Simulation summary

Task: estimate the rSCAN result for tetragonal CsBH2F2 [No. 115] (Pmm2 ordering, 0% unlike pairs) (remark: doubtful: it includes the strain energy of another functional's geometry).
Answer: total energy with respect to the Imm2-ordered phase -75.97 meV atom⁻¹